1. orthorhombic Sc₅Pd₄Ge₆ (Immm, no. 71): r²SCAN imaginary part of the interband dielectric function at 0.5 eV 33, imaginary part of the interband dielectric function at 0.75 eV 29, imaginary part of the interband dielectric function at 1 eV 20, imaginary part of the interband dielectric function at 1.25 eV 18, imaginary part of the interband dielectric function at 1.5 eV 20, imaginary part of the interband dielectric function at 2 eV 22
2. orthorhombic Eu₃In₂P₄ (Pnnm, no. 58): r2SCAN+rVV10 imaginary part of the interband dielectric function at 3 eV 11, imaginary part of the interband dielectric function at 5 eV 10
3. Sn4BiSb (Pmmm): r2SCAN+rVV10 imaginary part of the interband dielectric function at 3 eV 6.6, imaginary part of the interband dielectric function at 5 eV 3.8
4. monoclinic TmFe₂O₄ (C2/m, no. 12): r2SCAN+U imaginary part of the interband dielectric function at 3 eV 0.75, imaginary part of the interband dielectric function at 5 eV 2.3
5. cubic Y₆Pt₁₃Al₄ (Im3̄m, no. 229): r²SCAN imaginary part of the interband dielectric function at 0.5 eV 60, imaginary part of the interband dielectric function at 0.75 eV 37, imaginary part of the interband dielectric function at 1 eV 32, imaginary part of the interband dielectric function at 1.25 eV 41, imaginary part of the interband dielectric function at 1.5 eV 32, imaginary part of the interband dielectric function at 2 eV 13
6. tetragonal Y₃Rh₂Ga (P4/mmm, no. 123): r²SCAN imaginary part of the interband dielectric function at 3 eV 10, imaginary part of the interband dielectric function at 5 eV 10
7. orthorhombic Tl₂Ag₂F₇ (Cmmm, no. 65): r²SCAN imaginary part of the interband dielectric function at 0.5 eV 0.39, imaginary part of the interband dielectric function at 0.75 eV 0.42, imaginary part of the interband dielectric function at 1 eV 0.31, imaginary part of the interband dielectric function at 1.25 eV 0.27, imaginary part of the interband dielectric function at 1.5 eV 0.28, imaginary part of the interband dielectric function at 2 eV 2.2
8. rhombohedral SrLaFe₂O₆ (R32, no. 155): r2SCAN+U imaginary part of the interband dielectric function at 0.5 eV 5.4, imaginary part of the interband dielectric function at 0.75 eV 5.4, imaginary part of the interband dielectric function at 1 eV 3.2, imaginary part of the interband dielectric function at 1.25 eV 1.5, imaginary part of the interband dielectric function at 1.5 eV 0.84, imaginary part of the interband dielectric function at 2 eV 1.6
9. trigonal Mg₃Ni₄Sn₂ (P3̄m1, no. 164): r²SCAN imaginary part of the interband dielectric function at 3 eV 15, imaginary part of the interband dielectric function at 5 eV 9.4
10. tetragonal ScCuAl₅ (P4/mmm, no. 123): r²SCAN imaginary part of the interband dielectric function at 0.5 eV 50, imaginary part of the interband dielectric function at 0.75 eV 39, imaginary part of the interband dielectric function at 1 eV 33, imaginary part of the interband dielectric function at 1.25 eV 22, imaginary part of the interband dielectric function at 1.5 eV 18, imaginary part of the interband dielectric function at 2 eV 29
11. tetragonal LaHfZn₂ (P4/mmm, no. 123): r²SCAN imaginary part of the interband dielectric function at 0.5 eV 31, imaginary part of the interband dielectric function at 0.75 eV 31, imaginary part of the interband dielectric function at 1 eV 35, imaginary part of the interband dielectric function at 1.25 eV 34, imaginary part of the interband dielectric function at 1.5 eV 30, imaginary part of the interband dielectric function at 2 eV 19
12. orthorhombic Ti₃NiIr₂In₂Al (Amm2, no. 38): r²SCAN imaginary part of the interband dielectric function at 0.5 eV 7.3, imaginary part of the interband dielectric function at 0.75 eV 18, imaginary part of the interband dielectric function at 1 eV 44, imaginary part of the interband dielectric function at 1.25 eV 43, imaginary part of the interband dielectric function at 1.5 eV 40, imaginary part of the interband dielectric function at 2 eV 27
13. Ni7Sn3 (C2/m): r²SCAN imaginary part of the interband dielectric function at 0.5 eV 67, imaginary part of the interband dielectric function at 0.75 eV 53, imaginary part of the interband dielectric function at 1 eV 50, imaginary part of the interband dielectric function at 1.25 eV 37, imaginary part of the interband dielectric function at 1.5 eV 27, imaginary part of the interband dielectric function at 2 eV 15
14. monoclinic Ti₃Pd₄Zn₂ (C2/m, no. 12): r²SCAN imaginary part of the interband dielectric function at 3 eV 16, imaginary part of the interband dielectric function at 5 eV 9.2
15. RhPd2 (Immm): r²SCAN imaginary part of the interband dielectric function at 0.5 eV 78, imaginary part of the interband dielectric function at 0.75 eV 78, imaginary part of the interband dielectric function at 1 eV 80, imaginary part of the interband dielectric function at 1.25 eV 51, imaginary part of the interband dielectric function at 1.5 eV 38, imaginary part of the interband dielectric function at 2 eV 24
16. orthorhombic TiMo₁₅ (Cmmm, no. 65): r²SCAN imaginary part of the interband dielectric function at 0.5 eV 46, imaginary part of the interband dielectric function at 0.75 eV 33, imaginary part of the interband dielectric function at 1 eV 31, imaginary part of the interband dielectric function at 1.25 eV 32, imaginary part of the interband dielectric function at 1.5 eV 31, imaginary part of the interband dielectric function at 2 eV 30